Calculated properties

Pt3Pd2Zn4 in P-3m1, (11-20) surface, 8.5 Å film; r²SCAN+D3(BJ)-ATM; calculated VBM–CBM gap: 0.00 eV
Sn4PtPd2 in R-3m; DFT (r2SCAN); unscreened Drude plasma energy: 6.37 eV; unscreened plasma energy (minimum over polarisation directions): 4.97 eV; lowest plasmon energy ħω_pl: 14.05 eV; plasmonic quality factor −ε1/ε2 at 633 nm: 0.14; solar energy absorption of an opaque layer: 34 %; luminous transmittance T_lum for a 10 nm thin film: 21 %
NpPbLi2Se4 in P2/m; DFT (r2SCAN); magnetic moment: 0.00 μ_B/atom
Ti2Tb2O5S2 in I4/mmm, N substitutional on O (N_O), 8g (0, 0.5, 0.1), in the defect's most favourable growth limit; r²SCAN with HSE06 band edges (remark: further charges may be stable); formation energy in the +1 charge state with the Fermi level at the valence band maximum: 3.09 eV; formation energy in the 0 charge state with the Fermi level at the valence band maximum: 2.12 eV; formation energy in the -1 charge state with the Fermi level at the valence band maximum: 2.21 eV
samarium(0001) covered by PtCoO2(01-12); r²SCAN+rVV10; work of separation: 4.07 J/m2; shortest interfacial contact distance: 2.16 Å; contact potential Vc: 1.63 eV
GaPSe3S in P1; r²SCAN+rVV10; elastic shear modulus: 17.4 GPa; E-modulus: 42.8 GPa; Poisson's ratio: 0.23; D_calc: 4.11 g/cm^3; bulk modulus: 25.1 GPa; A^U: 2.7
La3CTe2 in C2/c; r²SCAN+rVV10; imaginary part of the interband dielectric function at 3 eV: 7.3; imaginary part of the interband dielectric function at 5 eV: 9.0
TiVGaN in P-3m1; DFT (r2SCAN); magnetic moment: 0.00 μ_B/atom
BeZn4Te5 in R3m; PBE0+SOC; calculated VBM–CBM gap: 2.85 eV
AuSbO4 in C2/c; DFT (LDA); volume: 15.9 Å^3/atom
In4Co6AgAu in P3m1; DFT-PBEsol; density of states within about 0.4 eV of the Fermi energy: 1.178 states/eV per atom; DOS spin polarization near EF: -62.48 %; largest on-site spin moment: 1.804 μ_B
MgH4C4O6 in C2/c; hybrid DFT (HSE06); calculated Eg (direct): 6.06 eV; calculated band gap including spin-orbit coupling: 6.04 eV
Co2RuGa3 in P4/mmm; DFT (r2SCAN); magnitude of the Ru quadrupole coupling constant: 30.1 MHz; highest-frequency Ru NQR line: 8.29 MHz
Tl5Br2F3 in C2/m; r²SCAN+rVV10; shortest Tl–F distance: 2.38 Å; shortest Tl–Br distance: 3.28 Å
copper(111) covered by ZrMo2(111), coincidence cell 2; r²SCAN+rVV10; work of separation: 4.01 J/m2; shortest interfacial contact distance: 2.53 Å; contact potential Vc: -0.147 eV
AlGaSe2 in I4/mcm, +1% biaxial strain parallel to (001); DFT (r2SCAN); volume: 24.2 Å^3/atom